Simulation summary

When O'3-sodium nickel oxide [#12] is calculated with HSE06 hybrid DFT, the phonon mean free path at 50% cumulative lattice thermal conductivity at room temperature (BTE, HSE06) is 18.1 nm, the four-phonon scattering rate normalized to the total rate for heat-carrying phonons at room temperature (BTE at the HSE06 level) is 9.6 % and the relative increase in HSE06 κph at room temperature with all elements monoisotopic is 1.6 %.